Simulation summary

Task: estimate the r2SCAN+U shifted to the HSE06 gap result for MgNi4O8 (R-3m).
Answer: refractive index at long wavelengths 2.57, electronic permittivity 6.62, refractive index at 589 nm 2.85, birefringence at long wavelengths 0.349, birefringence at 589 nm 0.464 and onset of direct absorption at 1 per μm 2.71 eV

Task: estimate the r2SCAN + SOC result for holes in Hg<sub>3</sub>MgS<sub>4</sub> (P-43m) (remark: The undoped crystal's own electrons and holes change the coefficient by 10 μV/K or more up to 10¹⁹ per cm³ at 900 K, and the second set's often at heavier doping and lower temperature too. Those values hang on the gap, and on giving electrons and holes the same relaxation time. r2SCAN usually makes a gap too narrow. HSE06 gives these bands a gap of 1.36 eV).
Answer: Seebeck coefficient at 300 K (doping 1e+18 per cm³) 621 μV/K, Seebeck coefficient at 300 K (doping 1e+19 per cm³) 424 μV/K, Seebeck coefficient at 300 K (doping 1e+20 per cm³) 232 μV/K and Seebeck coefficient at 300 K (doping 1e+21 per cm³) 76 μV/K

Task: estimate the r²SCAN result for Ac<sub>2</sub>O<sub>4</sub>Pt (Cmce).
Answer: electron mass (along b) 1.5 m_e and electron mass (along c) 1.5 m_e

Task: estimate the r²SCAN result for Zr solute in Ag at 450 K.
Answer: free energy of segregation to grain boundaries -0.159 eV, segregation energy at the deepest site -0.243 eV and volume added per dissolved atom 4.83 Å³